Computed values

Formula  Space group  Functional  Remark  Result
half-Heusler BiErPd  -  HSE06+D3  4f levels left out  theoretical direct gap Eg^dir 0.48 eV
AlMgScSe4  P4_122  HSE06  -  theoretical direct gap Eg^dir 1.48 eV; theoretical electronic band gap Eg with SOC included 1.33 eV
Cl3KPb  Cmcm  HSE06  -  theoretical direct gap Eg^dir 4.33 eV; theoretical electronic band gap Eg with SOC included 3.48 eV; theoretical smallest same-k valence-to-conduction gap with SOC 3.60 eV
RaFeN3  Cmcm  HSE06  -  theoretical direct gap Eg^dir 1.84 eV; theoretical electronic band gap Eg with SOC included 1.80 eV
ClCuO2Sr2  R-3m  HSE06  -  theoretical direct gap Eg^dir 4.28 eV; theoretical electronic band gap Eg with SOC included 4.18 eV
Cd3Cl8Sn  R-3m  r²SCAN+rVV10  -  theoretical direct gap Eg^dir 3.56 eV; theoretical electronic band gap Eg with SOC included 2.67 eV
O8P2TaTl  C2/m  r2SCAN  -  theoretical direct gap Eg^dir 3.79 eV; theoretical electronic band gap Eg with SOC included 3.64 eV
AgTeTl  Pnma  HSE06  -  theoretical direct gap Eg^dir 1.24 eV; theoretical electronic band gap Eg with SOC included 0.84 eV